DFT results

Within r2SCAN+rVV10, EuHAt (No. 129) is found to have an effective density of valence states at 300 K of 3e+21 per cm³, a distance to the next valence band of its spin of 0.00 eV and a distance to the valence top of the other spin of 2.04 eV.

P-type conduction in Ca₂HfTiO₆ (No. 14) was studied in HSE06+SOC, where its Seebeck coefficient at 600 K (doping 1e+18 per cm³) equals 770 μV/K, its Seebeck coefficient at 600 K (doping 1e+19 per cm³) equals 572 μV/K, its Seebeck coefficient at 600 K (doping 1e+20 per cm³) equals 378 μV/K and its Seebeck coefficient at 600 K (doping 1e+21 per cm³) equals 209 μV/K.

NdAgSn (No. 186) was studied in r²SCAN, where its mean interband ε2 from 800 to 2500 nm equals 15.

Within r²SCAN, C36 ScFe₂ is found to have a mean phonon frequency (Sc) of 211 cm-1 and a mean phonon frequency (Fe) of 201 cm-1.